Simulation summary

LDA gives InNi$_{3}$N (space group Pm$\bar{3}$m) a unit-cell volume (5 atoms) of 53.85 Å³ and a volume per atom of 10.77 Å³. PET-OMat-S (machine-learned potential) predicts that Bi$_{4}$In$_{3}$Ag$_{5}$ (space group Pmm2) has a unit-cell volume (Z = 1) of 308.7 Å³ and a volume per atom of 25.72 Å³.